Calculations on CuFe2S6 (P21/c) with r2SCAN+rVV10 (remark: the magnetic order is undecided) yield a largest site-resolved magnetic moment of 0.13 μB, a saturation magnetic polarisation Js of 0.04 T, a spin polarization ratio at the Fermi energy (absolute value) of 22 % and an energy of the lowest non-ferromagnetic order relative to the ferromagnetic state of 3 meV per magnetic atom.

Calculations on EuWN2H (#123) with r2SCAN meta-GGA yield a largest site-resolved magnetic moment of 6.54 μB, a saturation magnetic polarisation Js of 1.31 T, a spin polarization ratio at the Fermi energy (absolute value) of 60 % and an energy of the lowest non-ferromagnetic order relative to the ferromagnetic state of 14 meV per magnetic atom.

Calculations on Cs3Cr2F12 (#160) with DFT (PBEsol) (remark: the magnetic order is undecided) yield a largest site-resolved magnetic moment of 1.27 μB, a saturation magnetic polarisation Js of 0.10 T, a spin polarization ratio at the Fermi energy (absolute value) of 100 % and an energy of the lowest non-ferromagnetic order relative to the ferromagnetic state of 4 meV per magnetic atom.

Calculations on ScMnGe (#189) with r2SCAN meta-GGA yield a largest site-resolved magnetic moment of 3.55 μB, a saturation magnetic polarisation Js of 0.00 T, a spin polarization ratio at the Fermi energy (absolute value) of 0.0 % and an energy of the lowest non-ferromagnetic order relative to the ferromagnetic state of -54 meV per magnetic atom.

With r2SCAN+rVV10, we obtain for SrEuH4 (#11) a largest site-resolved magnetic moment of 6.60 μB, a saturation magnetic polarisation Js of 0.98 T and an energy of the lowest non-ferromagnetic order relative to the ferromagnetic state of 1 meV per magnetic atom.

Calculations on RbYV2O6 (P4/mmm) with r2SCAN+U yield a largest site-resolved magnetic moment of 0.71 μB, a saturation magnetic polarisation Js of 0.00 T and an energy of the lowest non-ferromagnetic order relative to the ferromagnetic state of -20 meV per magnetic atom.

With r2SCAN meta-GGA, we obtain for BaMnS4 (#122) a largest site-resolved magnetic moment of 4.01 μB, a saturation magnetic polarisation Js of 0.00 T and an energy of the lowest non-ferromagnetic order relative to the ferromagnetic state of -44 meV per magnetic atom.

Calculations on Mn3PdRh2Te3 (#44) with r2SCAN meta-GGA yield a largest site-resolved magnetic moment of 4.19 μB, a saturation magnetic polarisation Js of 0.86 T, a spin polarization ratio at the Fermi energy (absolute value) of 66 % and an energy of the lowest non-ferromagnetic order relative to the ferromagnetic state of 63 meV per magnetic atom.

Calculations on Cs7Ni2F11 (#139) with DFT (PBEsol) yield a largest site-resolved magnetic moment of 1.53 μB, a saturation magnetic polarisation Js of 0.00 T and an energy of the lowest non-ferromagnetic order relative to the ferromagnetic state of -155 meV per magnetic atom.

Calculations on Co6RhIr (Fm-3m) with r2SCAN meta-GGA yield a largest site-resolved magnetic moment of 2.13 μB, a saturation magnetic polarisation Js of 1.69 T, a spin polarization ratio at the Fermi energy (absolute value) of 59 % and an energy of the lowest non-ferromagnetic order relative to the ferromagnetic state of 151 meV per magnetic atom.

With r2SCAN meta-GGA, we obtain for HfMnPt2 (#225) a largest site-resolved magnetic moment of 4.24 μB, a saturation magnetic polarisation Js of 0.81 T, a spin polarization ratio at the Fermi energy (absolute value) of 15 % and an energy of the lowest non-ferromagnetic order relative to the ferromagnetic state of 8 meV per magnetic atom.

Calculations on YVI6 (R3) with r2SCAN+rVV10 yield a largest site-resolved magnetic moment of 1.97 μB and a saturation magnetic polarisation Js of 0.08 T.